DFT results

* Al2Mo7O18V3 [P3]: r2SCAN+U ΔEf -2.29 eV atom⁻¹
* NbRb2Se6Ti [Cm]: r2SCAN+rVV10 ΔEf -1.17 eV atom⁻¹
* Mg2Zn3SeTe4 [Imm2]: DFT-LDA calculated minimum direct band gap 1.353 eV
* Al2As2InP [I-4m2], +1.5% isotropic strain within the (001) plane: DFT (PBEsol) lowest q = 0 optical phonon frequency ν_opt (minus sign if imaginary) 62.91 cm-1, mean κ_lat (T = 300 K) 17.35 W m⁻¹ K⁻¹, κL (⊥ c, 300 K) 20.73 W m⁻¹ K⁻¹, orientation-averaged phonon thermal conductivity at 300 K for isotopically pure material 17.37 W m⁻¹ K⁻¹
* AlO8RbSe2 [P-1]: DD-r2SCANH with spin-orbit coupling offset of the lowest direct gap above the band gap computed with DD-r²SCANH 0.34 eV
* CsCuF6Fe [C2/m]: r2SCAN+U theoretical density 4.32 g cm⁻³
* Br4NaY [I41/a]: optB86b-vdW theoretical density 4.07 g cm⁻³
* Ba2CrMnO6 [R-3m]: r2SCAN meta-GGA theoretical density 6.27 g cm⁻³, energy above the convex hull of competing phases 49 meV atom⁻¹, atomization energy per atom 5.39 eV atom⁻¹, D(EF) 0.26 per eV per atom